Simulation summary

WSeS (P-3m1), at 300 K by r²SCAN+rVV10 => median free path (heat carriers) 200 nm, median speed (heat carriers) 2.8 km/s, median lifetime (heat carriers) 53 ps
BiAs3Se6 (P2_1/m, #11) by r²SCAN+rVV10 => isochoric specific heat at 298 K 0.265 J/(g K)
ZnSiSb2 (I-42d, #122), antisite Zn on the Si sublattice, at the allowed chemical potentials that minimize its formation energy by r²SCAN+rVV10 with HSE06 band edges (remark: further charges may be stable) => formation energy with Fermi level at valence band top (charge 0) 0.56 eV, formation energy with Fermi level at valence band top (charge -1) 0.64 eV, formation energy with Fermi level at valence band top (charge -2) 0.92 eV
bixbyite indium(III) oxide (Ia-3, #206), missing O atom paired with interstitial H by DFT-HSE06 (remark: the atom fills the vacancy) => net spin moment (charge +1) 0 μB
Al3Sc5(11-1) (C2/m, #12) by DFT-r2SCAN => surface energy 1.45 J/m²
InPd6Mn(100) (P4/mmm, #123), MnPd2In-terminated, with 4 Pd beneath by DFT-r2SCAN => work function 4.53 eV
In0.9375Ga0.0625As/In0.125Ga0.875Sb on InAs(001) by HSE06 + SOC => electron barrier from the first layer into the second 0.829 eV, hole barrier from the first layer into the second -0.638 eV, calculated first layer's gap 0.277 eV, calculated second layer's gap 0.468 eV
VPd7 (I4/mmm) by OFR2 => calculated band gap 0.00 eV
pyrochlore gadolinium zirconate by HSE06 with independent particles => Abbe number on HSE06's bands 42.5, electronic permittivity by independent particles on HSE06's bands 3.98, absorption coefficient at 193 nm on HSE06's bands 14.02 per μm
åkermanite (dicalcium magnesium disilicate) by TM => formation energy -3.07 eV per atom; vs observed: formation enthalpy -3863 kJ/mol (akermanite, 298 K)
Pt2BiO4 (I4_1/a, #88) by DFT-r2SCAN => absorption of a small sphere in water (400 to 700 nm) 8.9 μm²/μm³, absorption of a small sphere in water (700 to 1350 nm) 16 μm²/μm³
VSi (P2_13, #198) by DFT-r2SCAN => lattice constant a 4.711 Å, density 5.020 g/cm³, mean distance to the nearest neighbour 2.377 Å
Sr2SbI (R-3m, #166) by r²SCAN+rVV10 => energy above hull 9 meV/atom, cohesive energy 3.61 eV/atom, density 4.48 g/cm³, formation energy with spin-orbit coupling -1.570 eV/atom
MoMg2SrN4 (Pmn2_1, #31), at 300 kelvin by DFT-r2SCAN => lattice thermal conductivity 8.5 W/(m K), isotopically pure lattice thermal conductivity 8.6 W/(m K), lattice thermal conductivity in 100 nm grains 4.4 W/(m K), lattice thermal diffusivity 4.0 mm²/s, isochoric heat capacity 2.11 MJ/(m³ K), heat capacity weighted anharmonic linewidth percent of frequency 1.3
Al4Ta2Sc (I4/mmm, #139), Al 2p3/2 by DFT-HSE06 => binding energy from the Fermi level 72.09 eV
Zr3Y3Sb5As (Cm, #8) by PET-MAD-S 1.6 (machine-learned potential) => formation energy -1.13 eV per atom
MgSrSbF (P4/nmm, #129), Sb-site C by r²SCAN with HSE06 band edges => unpaired electrons (charge 0) 1, unpaired electrons (charge -1) 0.00
MnCeSr2O6 (P2_1/c, #14) by r²SCAN+U => field gradient Vzz (Sr) -3.99 ×10²¹ V/m², field gradient's asymmetry (Sr) 0.52, quadrupole coupling size (Sr) 29.4 MHz, highest NQR line (Sr) 4.79 MHz, field gradient Vzz (Mn) -0.153 ×10²¹ V/m², field gradient's asymmetry (Mn) 0.77
MnGe4Se5 (I4) by N12 (remark: not the ground state; doubtful) => electron effective mass 1.13 electron masses
Nb2Ti2Y4O15 (Imm2, #44) by DFT-HSE06 => electronic permittivity 4.99, refractive index 2.23, birefringence 0.063, reflectance below the gap 0.146, electronic polarisability 36.2 Å³ per formula unit
AuZn3 (Pm-3n) by DFT-r2SCAN => elastic constant (C11) 140 GPa, elastic constant (C12) 105 GPa, elastic constant (C44) 41.4 GPa
ScMgIr4Ga2 (P4/mmm) by DFT-r2SCAN => plasma frequency 5.04 eV, rms Fermi velocity 9.22 ×10⁵ m/s, resistivity times mean free path 18.2 ×10⁻¹⁶ Ω m², lowest plasma frequency 5.01 eV, highest plasma frequency 5.11 eV, resistivity times mean free path along best axis 17.1 ×10⁻¹⁶ Ω m²
NdK2P2S7(001) (P2_1/c, #14), KS-terminated, with P beneath, from the bulk band edges by r²SCAN+rVV10 (remark: 4f levels left out) => surface electron affinity 3.10 eV
silver bismuth sulfide (AgBiS2) (R-3m, #166), antisite Bi on the S sublattice, at the allowed chemical potentials that minimize its formation energy by r²SCAN with HSE06 band edges (remark: further charges may be stable) => formation energy with Fermi level in mid gap 1.98 eV
GaCoOsHf (F-43m, #216) by DFT-r2SCAN => density 14.22 g/cm³, mean distance to the nearest neighbour 2.662 Å, lattice constant a 6.148 Å, mean distance from the Os site to its 8 nearest neighbours 2.662 Å
HfLi2K2S4 (C2/m, #12) by r²SCAN shifted to the HSE06 gap => calculated onset above band gap 0.09 eV, onset of direct absorption at 10 per μm 3.78 eV, direct absorption at 589 nm 0.00 per μm, efficiency of an ideal solar cell 0.5 μm thick by direct absorption 11.7 %
NiAg2F8 (P2_1/c, #14) by DFT-HSE06 => sizes of the largest moments within atomic spheres (Ni) 1.74 μB
Co9NdSi4(112) (I4/mcm, #140) by DFT-r2SCAN => surface energy 2.27 J/m²
BaNiAs (P213) by DFT-r2SCAN (remark: metallic, and in good metals electrons carry most of the heat) => bulk over shear modulus 2.40, longitudinal sound speed 4.03 km/s, transverse sound speed 2.09 km/s, mean sound speed 2.33 km/s, Debye temperature 243 K, minimum lattice thermal conductivity 0.56 W/(m K)
Ga9Ag2Ba3 (Immm, #71) by DFT-r2SCAN => resistivity times mean free path along worst axis 35.1 ×10⁻¹⁶ Ω m²
CeSbTe (P4/nmm, #129) by r²SCAN+rVV10 => shear modulus 37.6 GPa, Young's modulus 93.1 GPa, Poisson ratio 0.24, density 7.22 g/cm³, hydrostatic bulk modulus 58.7 GPa, universal anisotropy index 0.50
V2Sc2O7 (P-1, #2) by r²SCAN+U => mean phonon frequency (Sc) 269 cm-1, mean phonon frequency (V) 344 cm-1, mean phonon frequency (O) 419 cm-1